{"formula": "Bi3InSb2Te9", "sg": "Cm, #8", "case": "isolated sheet, 1 layer", "xc": "rVV10", "direction-averaged hole mass mh (harmonic mean) [m_0]": 0.554}
{"formula": "Si(001) with a Hf2Si overlayer, with interfacial O", "xc": "r²SCAN", "specific interfacial energy [J m-2]": 0.17}
{"formula": "MnCo6Al5", "sg": "Cmmm, #65", "case": "(131)-oriented surface", "xc": "r²SCAN", "E_surf [J m-2]": 2.49}
{"formula": "B2 YMg", "xc": "r²SCAN", "root-mean-square Fermi velocity [×10⁶ m/s]": 0.39, "ω_log [meV]": 14, "λ-weighted rms phonon frequency √⟨ω²⟩ [meV]": 18, "EPC constant λ × second moment of the phonon energy ⟨ω²⟩ [meV²]": 120, "phonon energy at which the cumulative electron-phonon coupling λ(ω) reaches half its total [meV]": 12, "high-energy cut-off of the phonon spectrum [meV]": 28}
{"formula": "Ba4AgAuO6", "sg": "Cmcm, #63", "xc": "HSE06", "clamped-ion dielectric permittivity ε(∞)": 4.55, "refractive index": 2.13, "birefringence": 0.081, "reflectance R (hν < Eg)": 0.131, "electronic contribution to the polarizability [Å³ per formula unit]": 28.5}
{"formula": "FePdSb4", "sg": "P2/m, #10", "xc": "r²SCAN", "per-atom electron population of the occupied Fe(3d) states": 7.0, "mean energy of the filled iron 3d states measured from the Fermi level [eV]": -2.05, "per-atom electron population of the occupied Pd(4d) states": 9.2, "mean energy of the filled palladium 4d states measured from the Fermi level [eV]": -4.00, "per-atom electron population of the occupied Sb(5s) states": 1.7, "mean energy of the filled antimony 5s states measured from the Fermi level [eV]": -9.49}
{"formula": "BaAu2GaGe", "sg": "P4/nmm, #129", "xc": "r²SCAN", "per-atom electron population of the occupied Ba(5p) states": 6.0, "mean energy of the filled barium 5p states measured from the Fermi level [eV]": -13.60, "per-atom electron population of the occupied Au(5d) states": 9.6, "mean energy of the filled gold 5d states measured from the Fermi level [eV]": -4.98, "per-atom electron population of the occupied Ga(4s) states": 1.5, "mean energy of the filled gallium 4s states measured from the Fermi level [eV]": -6.31}
{"formula": "PdSnF6", "sg": "P-31c, #163", "xc": "HSE06", "clamped-ion dielectric permittivity ε(∞)": 2.46, "refractive index": 1.57, "birefringence": 0.043, "reflectance R (hν < Eg)": 0.049, "electronic contribution to the polarizability [Å³ per formula unit]": 8.59}
{"formula": "CoAuP", "sg": "P4/nmm, #129", "xc": "r²SCAN", "remark": "doubtful", "average distance from the Au site to its first coordination shell [Å]": 2.386}
{"formula": "Mn2Al4GaGe", "sg": "P-3m1, #164", "case": "2 + 2 superlattice", "xc": "PBEsol", "volume [Å³/atom]": 14.3}
{"formula": "Cu2SnO3", "sg": "Imm2, #44", "xc": "r²SCAN", "calculated band gap with SOC [eV]": 0.00}
{"formula": "Ba2CaSnS4", "sg": "P2/m", "xc": "r²SCAN + spin-orbit coupling", "intrinsic conductivity per unit relaxation time (σ/τ) along the best-conducting principal axis at T = 900 K [×10¹⁸ per Ω m s]": 0.00035, "σ2/τ (undoped, 900 K) [×10¹⁸ per Ω m s]": 0.00035, "undoped electrical conductivity normalised by relaxation time τ (third principal axis, 900 K) [×10¹⁸ per Ω m s]": 0.00028}
{"formula": "Be2PN3", "sg": "Cmc21", "xc": "r²SCAN", "Vzz at the Be nucleus [×10²¹ V/m²]": 0.36, "EFG asymmetry parameter η at the Be site": 0.25, "absolute value of the nuclear quadrupole coupling constant of beryllium [MHz]": 0.454, "highest zero-field quadrupole resonance frequency of the Be nuclei [MHz]": 0.229, "Vzz at the P nucleus [×10²¹ V/m²]": -5.05, "EFG asymmetry parameter η at the P site": 0.74}
{"formula": "Rb4Zr6BCl18", "sg": "C2/m, #12", "xc": "r²SCAN+rVV10 shifted to the HSE06 gap", "real part of the refractive index at 589 nm with the electric field 52° off the a axis": 2.22, "index of refraction along b at a wavelength of 589 nm": 2.28, "n (λ = 589 nm, E at 26° to c)": 2.37}
{"formula": "Ca6As2PN", "sg": "P21/c", "xc": "r²SCAN+rVV10", "calculated Eg^dir [eV]": 1.62}
{"formula": "TaRhPt2", "sg": "P4/mmm", "xc": "r²SCAN", "interband ε2 averaged over 800–2500 nm": 32}
{"formula": "TiSiTe", "sg": "P4/nmm", "xc": "r²SCAN+D4", "bulk elastic modulus [GPa]": 51}
{"formula": "Sr2CuSi", "sg": "R3m, #160", "xc": "r²SCAN+rVV10", "formation energy [eV per atom]": -0.34}
{"formula": "Cd2SnSiAs4", "sg": "I-4, #82", "xc": "PET-OMAD-S (machine-learned potential)", "lowest optical-branch frequency at the BZ center (negative for an imaginary mode) [cm-1]": 40.83, "Tr(κL)/3 at 300 K [W/(m·K)]": 5.339, "basal-plane (⊥ c) lattice thermal conductivity at T = 300 K [W/(m·K)]": 5.586, "lattice thermal conductivity κL along c at 300 K [W/(m·K)]": 4.846, "average lattice thermal conductivity of the isotopically pure crystal at 300 K [W/(m·K)]": 5.408}
{"formula": "Si5C2Sn3", "sg": "Cm, #8", "case": "-1% uniaxial strain along [010]", "xc": "BEEF-vdW", "calculated band gap Eg [eV]": 0.00}
{"formula": "Mn3Sn", "sg": "Pm-3m, #221", "xc": "PBEsol", "remark": "not the ground state", "electronic density of states near the Fermi level (within about 0.2 eV) [states/eV per atom]": 1.383, "⟨vF⟩ [10⁵ m/s]": 1.735, "spin polarisation in the vicinity of the Fermi level [%]": 2.25, "largest local spin magnetic moment μ_spin [μB]": 2.009, "observed": "Mn3Sn (phase not stated): ordered moment 3 μB (for Mn, approximate, non-collinear 120 degree order)"}
{"formula": "Y2Ru5SnB2", "sg": "P4/mbm, #127", "xc": "r²SCAN", "product of resistivity and electron mean free path along the least favourable axis [×10⁻¹⁶ Ω m²]": 20.4}
{"formula": "Al3AsSb2", "sg": "P3m1", "xc": "PBEsol", "direction-averaged hole mass mh (harmonic mean) [m_0]": 0.182, "G_VRH [GPa]": 31.10, "aggregate Young's modulus Y (VRH) [GPa]": 79.15, "elastic constant C11 [GPa]": 104.0, "elastic constant C12 [GPa]": 36.45}
{"formula": "LaAlH6", "sg": "Fm-3m", "xc": "PET-MAD-S 1.6 (machine-learned potential)", "formation energy [eV per atom]": -0.11}